Computed values

When Rh3Pu (No. 221) ((111) plane strained biaxially by +1.2%) is calculated with PBEsol, the lowest optical-branch frequency at the BZ center (negative for an imaginary mode) is 84.64 cm^-1. When RbV5S8 (Cm) (at 600 K) is calculated with r²SCAN, the κ_lat (a axis) is 1.5 W/m·K, the LTC along the b-axis is 3.3 W/m·K and the κ_ph ∥ c is 1.4 W/m·K.